First-principles data

formula & symmetry & functional & result \\
\hline
orthorhombic VSbS3 & Pnma, no. 62 & r2SCAN+rVV10 & occupation n_3d per V atom 3.7; mean energy of the filled vanadium 3d states measured from the valence band edge -2.08 eV; occupation n_5s per Sb atom 1.8; mean energy of the filled antimony 5s states measured from the valence band edge -8.96 eV; occupation n_5p per Sb atom 2.4; occupation n_3p per S atom 4.6 \\
rhombohedral BaNb2O11P2 & R-3c, no. 167 & DFT-r2SCAN & electron band mass 3.10 mₑ \\
triclinic C14H11N2O11Tb & P-1, no. 2 & r2SCAN+rVV10 & electron effective mass for density of states calculations 5.7 mₑ; N_c at 300 K 3.4e+20 cm^-3; energy separation between the two lowest conduction bands 0.13 eV; hole effective mass 45 mₑ; density of states effective mass of holes 16 mₑ; N_V (300 K) 1.5e+21 cm^-3 \\
monoclinic SbOF & P2_1/c, no. 14 & r2SCAN+rVV10 & ΔE_hull 25 meV atom⁻¹; cohesive energy per atom 4.10 eV per atom; density 5.71 g/cm^3; formation enthalpy with spin-orbit coupling -1.905 eV per atom \\
Hf6NiAl2 & P-62m & DFT-r2SCAN & E_f -0.37 eV per atom \\
Pd2Al13 & P-1 & DFT-r2SCAN & ħω_p 6.35 eV; root-mean-square Fermi velocity 8.35 ×10⁵ m/s; resistivity–mean free path product (ρλ) 11.1 ×10⁻¹⁶ Ω m²; minimum unscreened plasma frequency 5.78 eV; highest plasma frequency ω_p in any direction 7.02 eV; resistivity scaling figure of merit ρλ for the best axis 9.39 ×10⁻¹⁶ Ω m² \\
monoclinic SCl7I & P2_1/c, no. 14 & r2SCAN+rVV10 & average net Bader charge per S atom 0.97 e; average net Bader charge per I atom 1.16 e; average net Bader charge per Cl atom -0.30 e \\
BaTbAgTe3 & Cmcm & r2SCAN and r2SCAN+rVV10 & static dielectric constant κ 16.0 \\